DFT results

SrGa2O4 in P2_1; r2SCAN; shear modulus 38.8 GPa; Young's modulus E 99.0 GPa; Poisson's coefficient ν 0.27; crystallographic density Dx 4.78 g/cm3; bulk modulus −V(∂P/∂V) 71.0 GPa; universal elastic anisotropy index 0.30
CaNiRuAs2 in I-4m2; r2SCAN; volume 17.9 Å³/atom